DFT results

formula	space group	theory	result
KNa2As	Pmmn	GGA-PBEsol	cell volume V (8 atoms) 234.4 Å³
Be$_{7}$CdS$_{5}$Se$_{3}$	P3m1, No. 156	r²SCAN	volume of the conventional unit cell (16 atoms) 266.5 Å³
Ru$_{5}$TiW$_{4}$	P4/mmm, No. 123	r²SCAN	volume of the unit cell (10 atoms) 147.3 Å³; volume per atom 14.73 Å³
Pd4CuAg3	I4/mmm	r²SCAN	unit cell volume 245.4 Å³; number of atoms in the cell 16
B33 HfPt	-	r²SCAN	unit cell volume (8 atoms) 149.3 Å³
Hf$_{3}$Se$_{8}$Zr	P$\bar{4}$m2, No. 115	MACE-MPA-0 (machine-learned potential)	cell volume V 289.3 Å³; number of formula units Z 1
P$_{4}$ThY	Pmn2$_{1}$, No. 31	GGA-PBEsol	volume of the conventional unit cell 236.1 Å³; number of atoms in the cell 12
AuGaTe2	I-42d	GGA-PBEsol	unit-cell volume 474.7 Å³; number of atoms in the cell 16